Calculated properties

With rev-vdW-DF2, we obtain for AgBr (Cmcm) a magnetic moment of 0.00 μB/formula unit.